1. Ti2CrCo (P4/mmm): r2SCAN net magnetization 0.17 T, spin polarization P at the Fermi energy -69 %